Simulation summary

| Crystal | Symmetry | Case | Functional | Remark | Result |
|---|---|---|---|---|---|
| hexagonal Al5C3N | #194 | N-on-Al antisite defect (N(Al)), Wyckoff 4f, x = 1/3, y = 2/3, z = 0.05, chemical potentials most favourable to this defect | r2SCAN with HSE06 band edges | further charges may be stable | formation energy with Fermi level at valence band top (charge 0) 5.74 eV; formation energy with Fermi level at valence band top (charge -1) 7.63 eV; formation energy with Fermi level at valence band top (charge -2) 9.10 eV; formation energy with Fermi level at valence band top (charge -3) 10.76 eV; formation energy with Fermi level at valence band top (charge -4) 12.45 eV |
| IrSbTe | P213 | Se on Te's site, in the growth that favours it most | r2SCAN with HSE06 band edges | - | formation energy with Fermi level at valence band top (charge 0) 0.17 eV |
| orthorhombic Lu2ZrO5 | #63 | Zr interstitial (Zr(i)), at the allowed chemical potentials that minimize its formation energy | r2SCAN with HSE06 band edges | further charges may be stable | formation energy with Fermi level at valence band top (charge -2) 13.83 eV; formation energy with Fermi level at valence band top (charge -3) 19.98 eV; formation energy with Fermi level at valence band top (charge -4) 25.73 eV |
| tetragonal ordered CdSe0.5S0.5 | #115 | Li atom occupying a Cd lattice site (Li(Cd)), at the allowed chemical potentials that minimize its formation energy | r2SCAN+rVV10 with HSE06 band edges | - | formation energy with Fermi level at valence band top (charge +1) 1.30 eV; formation energy with Fermi level at valence band top (charge 0) 1.26 eV; formation energy with Fermi level at valence band top (charge -1) 1.34 eV |
| tetragonal Ba3Hf2O7 | #139 | H in an interstitial position (H(i)), at the allowed chemical potentials that minimize its formation energy | r2SCAN with HSE06 band edges | - | formation energy with Fermi level at valence band top (charge +1) -1.62 eV; formation energy with Fermi level at valence band top (charge -1) 4.92 eV |
| orthorhombic cadmium germanium nitride | #33 | C atom occupying a N lattice site (C(N)), 4a position, fractional coordinates 0.11, 0.16, 0.42, equilibrated with the crystal's decomposition phases | r2SCAN with HSE06 band edges | - | formation energy with Fermi level at valence band top (charge +3) 1.31 eV; formation energy with Fermi level at valence band top (charge +2) 2.28 eV; formation energy with Fermi level at valence band top (charge 0) 3.06 eV; formation energy with Fermi level at valence band top (charge -1) 4.54 eV |
| Lu2SiO5 | P21/c | interstitial Si, in the growth that favours it most | r2SCAN with HSE06 band edges | - | formation energy with Fermi level at valence band top (charge -2) 15.46 eV |
| orthorhombic CsTaB2O6 | #31 | Ce atom occupying a Ta lattice site (Ce(Ta)), at the allowed chemical potentials that minimize its formation energy | r2SCAN with HSE06 band edges | - | formation energy with Fermi level at valence band top (charge +1) 1.32 eV; formation energy with Fermi level at valence band top (charge 0) 2.58 eV; formation energy with Fermi level at valence band top (charge -1) 3.88 eV; formation energy with Fermi level at valence band top (charge -2) 8.23 eV |
| tetragonal KCdSb | #129 | O atom occupying a Sb lattice site (O(Sb)), at the allowed chemical potentials that minimize its formation energy | r2SCAN+rVV10 with HSE06 band edges | - | formation energy with Fermi level at valence band top (charge +1) 1.51 eV; formation energy with Fermi level at valence band top (charge 0) 1.88 eV; formation energy with Fermi level at valence band top (charge -1) 2.40 eV |
| hexagonal zirconium disulfide | #186 | Li in an interstitial position (Li(i)), at the allowed chemical potentials that minimize its formation energy | r2SCAN+rVV10 with HSE06 band edges | - | formation energy with Fermi level at valence band top (charge +1) -1.57 eV; formation energy with Fermi level at valence band top (charge 0) 0.20 eV |
| monoclinic Ag2CdSiSe3S | #8 | vacancy on the Ag sublattice (V(Ag)), at the allowed chemical potentials that minimize its formation energy | r2SCAN+rVV10 with HSE06 band edges | - | formation energy with Fermi level at valence band top (charge 0) 0.56 eV; formation energy with Fermi level at valence band top (charge -1) 0.67 eV |
| ZrSi2O6 | C2/c | Co on Zr's site, in the growth that favours it most | r2SCAN with HSE06 band edges | further charges may be stable | formation energy with Fermi level at valence band top (charge +1) 1.76 eV; formation energy with Fermi level at valence band top (charge 0) 2.27 eV; formation energy with Fermi level at valence band top (charge -1) 4.39 eV; formation energy with Fermi level at valence band top (charge -2) 8.32 eV; formation energy with Fermi level at valence band top (charge -3) 15.11 eV |